We ran r2SCAN+U+rVV10 on LiAg2TiCl6 in C2/m and found that its unit cell volume (20 atoms) is 439.8 Å³ and its volume per atom is 21.99 Å³.

When Co2V2O7 in C2/m is calculated with PBE, the unit cell volume (Z = 2) is 266.6 Å³.

When Sn in Fm-3m is calculated with LAK, the volume of the conventional unit cell is 120.0 Å³, the number of atoms in the cell is 4 and the volume per atom is 30.01 Å³.

When CdAlAsSe in R3m is calculated with r2SCAN+rVV10, the volume of the unit cell (hexagonal axes) is 300.8 Å³ and the number of formula units Z is 3.

We ran r²SCAN on MgZn4SeTe4 in R3m and found that its unit cell volume (hexagonal axes) is 850.4 Å³, its number of formula units Z is 3 and its volume per atom is 28.35 Å³.

When Cr2NiPt6 in Fmmm is calculated with r²SCAN, the conventional cell volume (36 atoms) is 515.5 Å³ and the volume per atom is 14.32 Å³.

We ran r²SCAN on MgCu2TiTe4 in I-42m and found that its volume of the unit cell (16 atoms) is 459.7 Å³ and its volume per atom is 28.73 Å³.

When A15 niobium-germanium is calculated with PBE, the volume of the unit cell is 137.6 Å³ and the number of atoms in the cell is 8.

We ran HSE06 on MgNiO2 in Pmmm and found that its volume of the unit cell is 36.56 Å³ and its number of formula units Z is 1.

We ran r2SCAN+rVV10 on Rb4Pd3Br10 in I4/mmm and found that its unit cell volume (34 atoms) is 1010 Å³.

When SnCdO2 in Aem2 is calculated with LDA, the cell volume (16 atoms) is 234.1 Å³.

We ran PBEsol on ordered Sn1.5Si0.5C in Cm and found that its volume of the conventional unit cell is 222.7 Å³ and its number of atoms in the cell is 12.